First-principles data

| compound | symmetry | method | volume of the conventional unit cell [Å³] | number of formula units Z |
|---|---|---|---|---|
| Fe<sub>2</sub>ScSi<sub>2</sub> | Pbcm | DFT (PBE) | 263.2 | 4 |